triclinic C12H12CdN12 (No. 2), hole carriers by HSE06 + SOC (remark: The holes are so heavy that they may hop rather than move in bands, which the calculation assumes) -> thermoelectric power at room temperature and a carrier density of 1e+18 cm⁻³ 745 uV/K, thermoelectric power at room temperature and a carrier density of 1e+19 cm⁻³ 547 uV/K, thermoelectric power at room temperature and a carrier density of 1e+20 cm⁻³ 348 uV/K, thermoelectric power at room temperature and a carrier density of 1e+21 cm⁻³ 148 uV/K
antiferrodistortive SrTiO3, negative charge carriers (e⁻) by HSE06 + SOC -> thermoelectric power at room temperature and a carrier density of 1e+18 cm⁻³ -598 uV/K, thermoelectric power at room temperature and a carrier density of 1e+19 cm⁻³ -401 uV/K, thermoelectric power at room temperature and a carrier density of 1e+20 cm⁻³ -214 uV/K, thermoelectric power at room temperature and a carrier density of 1e+21 cm⁻³ -76 uV/K
monoclinic LaMoO5 (No. 14), hole carriers by r2SCAN + SOC (remark: The holes are so heavy that they may hop rather than move in bands, which the calculation assumes) -> thermoelectric power at room temperature and a carrier density of 1e+18 cm⁻³ 781 uV/K, thermoelectric power at room temperature and a carrier density of 1e+19 cm⁻³ 582 uV/K, thermoelectric power at room temperature and a carrier density of 1e+20 cm⁻³ 383 uV/K, thermoelectric power at room temperature and a carrier density of 1e+21 cm⁻³ 176 uV/K
tetragonal SrCa2SbN (No. 123), negative charge carriers (e⁻) by r2SCAN + SOC (remark: The undoped crystal's own electrons and holes change the coefficient by 10 μV/K or more up to 10¹⁸ per cm³ at 600 K and up to 10¹⁹ at 900 K, and the second set's often at heavier doping and lower temperature too. Those values hang on the gap, and on giving electrons and holes the same relaxation time. r2SCAN usually makes a gap too narrow. HSE06 gives these bands a gap of 0.87 eV) -> thermoelectric power at room temperature and a carrier density of 1e+18 cm⁻³ -401 uV/K, thermoelectric power at room temperature and a carrier density of 1e+19 cm⁻³ -212 uV/K, thermoelectric power at room temperature and a carrier density of 1e+20 cm⁻³ -71 uV/K
Bi14O16(SeO4)5 (C2), holes by r2SCAN + SOC (remark: The holes are so heavy that they may hop rather than move in bands, which the calculation assumes) -> thermoelectric power at room temperature and a carrier density of 1e+18 cm⁻³ 640 uV/K, thermoelectric power at room temperature and a carrier density of 1e+19 cm⁻³ 442 uV/K, thermoelectric power at room temperature and a carrier density of 1e+20 cm⁻³ 246 uV/K, thermoelectric power at room temperature and a carrier density of 1e+21 cm⁻³ 81 uV/K
Rb2CaH4 (I4/mmm), electrons by r2SCAN + SOC -> thermoelectric power at room temperature and a carrier density of 1e+18 cm⁻³ -610 uV/K, thermoelectric power at room temperature and a carrier density of 1e+19 cm⁻³ -412 uV/K, thermoelectric power at room temperature and a carrier density of 1e+20 cm⁻³ -214 uV/K, thermoelectric power at room temperature and a carrier density of 1e+21 cm⁻³ -50 uV/K
anti-Ruddlesden–Popper Ba4As2O, negative charge carriers (e⁻) by r2SCAN + SOC (remark: The undoped crystal's own electrons and holes change the coefficient by 10 μV/K or more up to 10¹⁸ per cm³ at 900 K, and the second set's often at heavier doping and lower temperature too. Those values hang on the gap, and on giving electrons and holes the same relaxation time. r2SCAN usually makes a gap too narrow. HSE06 gives these bands a gap of 1.13 eV) -> thermoelectric power at room temperature and a carrier density of 1e+18 cm⁻³ -350 uV/K, thermoelectric power at room temperature and a carrier density of 1e+19 cm⁻³ -166 uV/K, thermoelectric power at room temperature and a carrier density of 1e+20 cm⁻³ -49 uV/K
scheelite-type SrMoO4 (No. 88), negative charge carriers (e⁻) by HSE06 + SOC -> thermoelectric power at room temperature and a carrier density of 1e+18 cm⁻³ -618 uV/K, thermoelectric power at room temperature and a carrier density of 1e+19 cm⁻³ -420 uV/K, thermoelectric power at room temperature and a carrier density of 1e+20 cm⁻³ -228 uV/K, thermoelectric power at room temperature and a carrier density of 1e+21 cm⁻³ -76 uV/K